Calculated properties

LaRhGe in P213 by r²SCAN -> cell volume (Z = 4) 272.8 Å³
ScSb3Se3Te3 in Pm, No. 6 by r2SCAN+rVV10 -> unit cell volume (Z = 1) 295.4 Å³
Ca2RhO4 (calcium rhodium oxide) in I4_1/acd, No. 142 by r²SCAN -> unit-cell volume 692.7 Å³, number of atoms in the cell 56, volume per atom 12.37 Å³
Na8Fe3S8 (sodium iron sulfide) in C2, No. 5 by PBEsol -> volume of the unit cell (38 atoms) 787.0 Å³
Pb2GeSi5 in P3m1 by LDA -> unit cell volume (8 atoms) 196.5 Å³, volume per atom 24.56 Å³
Cu16In8Al7ReS32 in P-4, No. 81 by r2SCANh -> conventional cell volume (Z = 1) 1265 Å³
BaScMg2 in P4/mmm by r²SCAN -> unit cell volume (Z = 1) 123.4 Å³
LiYPtSn intermetallic in F-43m, No. 216 by LDA -> unit-cell volume 285.6 Å³, number of formula units Z 4
titanium orthosilicate in C2/m, No. 12 by PBEsol -> volume of the unit cell 239.7 Å³, number of formula units Z 4
InAl2PSb2 in Cm, No. 8 by PBEsol -> cell volume (12 atoms) 333.1 Å³, volume per atom 27.76 Å³
LiMgHBr2 in P2/m, No. 10 by PBEsol -> unit cell volume 99.16 Å³, number of formula units Z 1
Nb2SnTe6 (niobium tin telluride) in C2/m, No. 12 by r2SCAN+rVV10 -> unit cell volume (Z = 2) 522.8 Å³